{"formula": "hexagonal WMo₂Se₆", "sg": "P6̄2m", "xc": "r²SCAN+D4", "volume of the unit cell (9 atoms) [Å³]": 204.3}
{"formula": "tetragonal PrGa₂Al₂", "sg": "I4/mmm", "xc": "SevenNet-0 (machine-learned potential)", "cell volume [Å³]": 203.0, "number of formula units Z": 2}